First-principles data

PET-MAD-S 1.6 (machine-learned potential) run on trigonal GaSc₂B₃Sb₆ in P3m1 finished: volume of the conventional unit cell = 282.5 Å³, number of atoms in the cell = 12
r2SCAN run on Mn6AlGe in P4/mmm finished: volume of the conventional unit cell = 111.4 Å³, number of atoms in the cell = 8, volume per atom = 13.93 Å³
PBEsol run on monoclinic IrPdNi₂Si₄ in Pm finished: volume of the unit cell (Z = 1) = 105.4 Å³, volume per atom = 13.18 Å³
r2SCAN run on rhombohedral NbMo₃ in R3̄m finished: unit cell volume (hexagonal axes, Z = 3) = 194.0 Å³, volume per atom = 16.16 Å³
HSE03 run on fluorite-type PtSn₂ finished: unit cell volume (12 atoms) = 271.6 Å³
r2SCAN run on tetragonal Sc₂InGa₂N₅ in I4mm finished: unit cell volume (20 atoms) = 220.1 Å³
MACE-MPA-0 (machine-learned potential) run on tetragonal Mo₅Cu in P4/mmm finished: volume of the conventional unit cell = 91.55 Å³, number of atoms in the cell = 6
PET-OMat-S (machine-learned potential) run on monoclinic SrMgNiPdSi₂ in P2/m finished: cell volume (12 atoms) = 224.5 Å³